Task: estimate the r2SCAN+rVV10 result for amorphous Se₅₃Sb₂₀Te₁₇As₁₀ (remark: a learned potential made the glass).
Answer: dens. 5.11 g/cm³

Q: What does DFT-r2SCAN give for HfSH2 (I4mm)?
A: The mass per unit volume is 7.609 g/cm³, the mean nearest-neighbor separation is 2.060 Å, the unit-cell edge length a is 3.347 Å, the length of lattice vector c is 8.280 Å and the mean distance between the sulfur site and the 13 closest atoms is 2.689 Å.

Task: estimate the DFT-r2SCAN result for Bi4Fe3CrO12 (P1).
Answer: mass per unit volume 8.44 g/cm³, E_hull (compound itself excluded from the hull) 25 meV per atom and E_coh 4.59 eV atom⁻¹

Q: What does DFT-r2SCAN give for MnFeCoSi (P42/mmc)?
A: The mass per unit volume is 7.62 g/cm³, the E_hull (compound itself excluded from the hull) is 74 meV per atom, the E_coh is 4.63 eV atom⁻¹ and the density of states at the Fermi level is 0.33 per eV per atom.